DFT results

Q: What does DFT (r2SCAN) give for SrCa6Mg5 in Cmmm?
A: The elastic modulus c11 is 45.9 GPa, the elastic modulus c12 is 2.5 GPa, the elastic modulus c13 is 21.5 GPa, the elastic modulus c22 is 42.9 GPa, the elastic modulus c23 is 21.0 GPa and the elastic modulus c33 is 25.6 GPa.

Q: What does DFT (r2SCAN) give for orthorhombic LuNiGa in Pnma?
A: The Lu 5d PDOS at EF (states/eV/Lu atom) is 0.54, the Lu 4f PDOS at EF (states/eV/Lu atom) is 0.004, the Ni 3d PDOS at EF (states/eV/Ni atom) is 0.42, the Ga 4s PDOS at EF (states/eV/Ga atom) is 0.034 and the Ga 4p PDOS at EF (states/eV/Ga atom) is 0.51.

Q: What does r2SCAN+rVV10 with HSE06 band edges give for rhombohedral Ga2O3(0001)/cubic Na2Te(111)?
A: The valence band offset Ev(Ga2O3) − Ev(Na2Te) is -1.25 eV and the conduction band offset Ec(Ga2O3) − Ec(Na2Te) is 0.66 eV.

Q: What does r2SCAN+rVV10 with HSE06 band edges give for tetragonal Ba2ZrS4(001)/cubic Si(110), fit 2?
A: The valence band offset Ev(Ba2ZrS4) − Ev(Si) is -1.54 eV and the conduction band offset Ec(Ba2ZrS4) − Ec(Si) is -1.29 eV.

Task: estimate the hybrid DFT (HSE06) result for orthorhombic HfGeSe3 in Pnma.
Answer: calculated E_gap 1.31 eV

Task: estimate the DFT (r2SCAN) result for hexagonal Hf6NiAl2(10-10) in P-62m (ISPIN = 1).
Answer: WF 4.10 eV

Q: What does hybrid DFT (HSE06) give for rhombohedral InAl4P4Sb in R3m ((0001) in-plane biaxial strain of +1%)?
A: The unit-cell parameter a is 4.063 Å, the lattice parameter c is 49.11 Å, the crystal density is 3.323 g/cm³, the ⟨dNN⟩ is 2.402 Å, the shortest Sb–neighbor distance in the first coordination shell is 2.573 Å and the largest Sb–ligand distance in the first coordination shell is 2.800 Å.

Task: estimate the r2SCAN+rVV10 result for RbCrP2Se4S3 in C2.
Answer: effective hole mass along a direction tilted 17° from the c axis 3.6 m0, effective mass of holes at 17° to the bc-plane normal 6.8 m0 and mh* (∥ b) 12 m0